Calculated properties

GaBiGe7O18 [P4_2nm]
functional: an estimate of the branch point (r²SCAN)
E_CNL − EV: 2.44 eV

GaP
functional: an estimate of the branch point (r²SCAN+rVV10)
E_CNL − EV: 0.41 eV